1. antiperovskite Yb<sub>3</sub>SnO [#221]: r2SCAN unit cell volume 107.8 Å³, number of atoms in the cell 5
2. trigonal Zn<sub>2</sub>SSe [#156]: CHGNet 0.3.0+D3(BJ) (machine-learned potential) unit cell volume 168.8 Å³, number of formula units Z 2
3. ε-TiO: MACE-MPA-0 (machine-learned potential) volume of the conventional unit cell (Z = 3) 61.82 Å³
4. SbTeBr [P3m1]: r2SCAN+D3(BJ) unit cell volume (Z = 1) 99.51 Å³
5. monoclinic ZnWO<sub>4</sub> [#13]: r2SCAN unit cell volume (Z = 2) 131.5 Å³
6. orthorhombic Sr<sub>2</sub>PbTe<sub>3</sub> [#71]: r2SCAN+rVV10 unit cell volume 434.6 Å³, number of formula units Z 2, volume per atom 36.22 Å³
7. monoclinic La<sub>4</sub>SbPSe<sub>2</sub> [#10]: r2SCAN+rVV10 unit-cell volume 237.4 Å³, number of formula units Z 1, volume per atom 29.68 Å³
8. monoclinic Na<sub>2</sub>In<sub>2</sub>GeSe<sub>6</sub> [#9]: BEEF-vdW unit cell volume (44 atoms) 1355 Å³